crystal; space group; theory; remark; result
tetragonal BaZnCd3; I4mm, tetragonal; HSE06; -; "unit cell volume 275.0 Å³; number of atoms in the cell 10"
Na7Al3O8; P-1; r²SCAN+rVV10; -; "unit cell volume (36 atoms) 452.9 Å³; volume per atom 12.58 Å³"
NaBeB3O6; C2221; r²SCAN; -; "unit cell volume 484.4 Å³; number of formula units Z 4"
orthorhombic Nb2MoAl; Ama2, orthorhombic; BEEF-vdW; -; "unit cell volume (16 atoms) 269.0 Å³; volume per atom 16.81 Å³"
trigonal Cs2RbBr3; P-3m1, trigonal; PBEsol; -; "unit cell volume (Z = 1) 266.4 Å³; volume per atom 44.40 Å³"
tetragonal Mg5Pd2AuIn2; P4/mbm, tetragonal; r²SCAN; -; "unit cell volume 393.4 Å³; number of formula units Z 2; volume per atom 19.67 Å³"
orthorhombic SnGeSe2; Pmc21, orthorhombic; r²SCAN+rVV10; -; "unit cell volume 202.4 Å³; number of formula units Z 2"
tetragonal IrNiSn4; P4/mmm, tetragonal; BEEF-vdW; -; "unit cell volume (Z = 1) 131.2 Å³; volume per atom 21.87 Å³"
hexagonal NiO; P63/mmc, hexagonal; HSE06; -; "unit cell volume 36.72 Å³; number of atoms in the cell 4"
cubic MnIr7; Fm-3m, cubic; MS0; not the ground state; "unit cell volume 435.8 Å³; number of atoms in the cell 32"
CuPt-ordered GaInAs2; -; PBEsol+D3; -; "unit cell volume (hexagonal axes) 305.9 Å³; number of atoms in the cell 12"
trigonal MgCePd2P2; P-3m1, trigonal; r²SCAN+rVV10; -; unit cell volume (Z = 1) 103.2 Å³
LaYBi2Se4; P4/mmm; LDA; -; unit cell volume (Z = 1) 211.9 Å³
hexagonal Ru2OsCu; P-6m2, hexagonal; r²SCAN; -; "unit cell volume 266.2 Å³; number of atoms in the cell 20"
La2ZnPtO6; R-3; r²SCAN; -; "unit cell volume (hexagonal axes) 375.6 Å³; number of atoms in the cell 30"
cubic In2Ge2O7; -; PBEsol; -; unit cell volume (88 atoms) 930.0 Å³
rhombohedral YInSc2O6; R32, rhombohedral; SevenNet-0 (machine-learned potential); -; "unit cell volume (hexagonal axes) 385.1 Å³; number of formula units Z 3; volume per atom 12.84 Å³"
cubic Nb6AlSb; Pm-3, cubic; LAK; -; "unit cell volume 151.9 Å³; number of formula units Z 1"
tetragonal SrAuBi; I41md, tetragonal; HISS; -; unit cell volume (12 atoms) 371.4 Å³
monoclinic RbVOCl4; C2, monoclinic; PBEsol; -; "unit cell volume (14 atoms) 351.0 Å³; volume per atom 25.07 Å³"
triclinic Na5Ir2HF12; P1, triclinic; r²SCAN; -; "unit cell volume (Z = 1) 253.0 Å³; volume per atom 12.65 Å³"
tetragonal K2CrF4; I4/mmm, tetragonal; r²SCAN; -; "unit cell volume (14 atoms) 227.4 Å³; volume per atom 16.24 Å³"
tetragonal HfGaAs; P4/nmm, tetragonal; r²SCAN; -; "unit cell volume 112.3 Å³; number of atoms in the cell 6"
hexagonal Fe4ZnGaN2; P-6m2, hexagonal; r²SCAN+rVV10; -; unit cell volume (8 atoms) 84.73 Å³
trigonal Ag3Zn2Ga; P-3m1, trigonal; r²SCAN; -; "unit cell volume 95.22 Å³; number of formula units Z 1"
Mg2YLu2In; P3m1; HSE06; -; "unit cell volume 156.0 Å³; number of formula units Z 1; volume per atom 26.00 Å³"
Gd2S3-type Y2O3; -; r²SCAN; -; "unit cell volume (20 atoms) 256.0 Å³; volume per atom 12.80 Å³"
wurtzite CuH; -; PBE; -; "unit cell volume 31.96 Å³; number of atoms in the cell 4"
KYSn2O6; Fm-3m; MACE-MPA-0 (machine-learned potential); -; unit cell volume (Z = 4) 539.0 Å³
rhombohedral CdSnBr6; R-3, rhombohedral; SevenNet-l3i5 (machine-learned potential); -; unit cell volume (hexagonal axes, Z = 3) 754.2 Å³
monoclinic TiNb5C5; Cm, monoclinic; PBE; -; "unit cell volume 265.4 Å³; number of formula units Z 2"
trigonal Hf3TiAl2C2; P3m1, trigonal; PBEsol; -; "unit cell volume 125.8 Å³; number of formula units Z 1"